HSE06 gives the Y–Al complex (YGe–AlGe) in hexagonal GeO₂ (remark: Al_Ge–Y_Ge can rearrange into a lower defect; the host may rearrange around Al_Ge–Y_Ge(+2); Y_Ge can rearrange into a lower defect; the host may rearrange around Y_Ge(+2); a lower state of Y_Ge(+2) may be missing) a binding energy (positive if they attract) (Al_Ge(0) + Y_Ge(+2) → Al_Ge–Y_Ge(+2)) of 0.61 eV. r2SCAN gives F on O's site next to a vacancy of Hf in HfSiO4 (space group I41/amd) (remark: the host may rearrange around F_O–v_Hf(+1)) a binding energy (positive if they attract) (F_O(+1) + v_Hf(0) → F_O–v_Hf(+1)) of 1.41 eV. HSE06 gives the Na–C complex (Naᵢ–C_Si) in α-quartz SiO₂ (space group P3₂21) (remark: C_Si–Na_i can rearrange into a lower defect) a binding energy (positive if they attract) (Fermi level at the valence band's top) of -0.45 eV, a binding energy (positive if they attract) (Fermi level at mid-gap) of 0.26 eV and a binding energy (positive if they attract) (between neutral defects) of 1.89 eV. HSE06 gives the vacancy–In complex (VZn–InZn) in wurtzite ZnO a binding energy (positive if they attract) (Fermi level at the valence band's top) of 0.14 eV, a binding energy (positive if they attract) (Fermi level at mid-gap) of 1.09 eV, a binding energy (positive if they attract) (Fermi level at the conduction band's bottom) of 1.09 eV and a binding energy (positive if they attract) (between neutral defects) of 2.59 eV.